| Formula | Space group | Method | Result |
|---|---|---|---|
| orthorhombic intermetallic LiNb₃ | Cmme, No. 67 | PBEsol | volume of the conventional unit cell (Z = 8) 567.7 Å³ |
| tetragonal intermetallic IrAgCu₂ | P4/mmm, No. 123 | PET-OMat-S (machine-learned potential) | unit cell volume (4 atoms) 56.01 Å³ |
| orthorhombic Ag₂GeTeS₂ | Cmc2₁, No. 36 | r2SCAN | unit cell volume 606.0 Å³; number of formula units Z 4; volume per atom 25.25 Å³ |
| orthorhombic barium zinc arsenide Ba₂ZnAs₂ | Ibam, No. 72 | PBEsol | volume of the conventional unit cell (Z = 4) 591.0 Å³ |